Calculated properties

crystal & space group & functional & result \\
\hline
Rh₂NiB₂ & C2/c, No. 15 & DFT-r2SCAN & average partial charge on nickel by Bader partitioning 0.09 e; average partial charge on rhodium by Bader partitioning -0.05 e; average partial charge on boron by Bader partitioning 0.00 e \\
Mo₃VNb₂ & P4/mmm, No. 123 & DFT-r2SCAN & average partial charge on niobium by Bader partitioning 0.55 e; average partial charge on vanadium by Bader partitioning 0.66 e; average partial charge on molybdenum by Bader partitioning -0.59 e \\
Mn5Rh6In & Immm & DFT-r2SCAN & average partial charge on manganese by Bader partitioning 0.83 e; average partial charge on rhodium by Bader partitioning -0.79 e; average partial charge on indium by Bader partitioning 0.62 e \\
ScSr₂LiB₄O₁₀ & P2₁/c, No. 14 & DFT-r2SCAN & average partial charge on lithium by Bader partitioning 0.91 e; average partial charge on strontium by Bader partitioning 1.67 e; average partial charge on scandium by Bader partitioning 2.17 e; average partial charge on boron by Bader partitioning 2.41 e; average partial charge on oxygen by Bader partitioning -1.61 e \\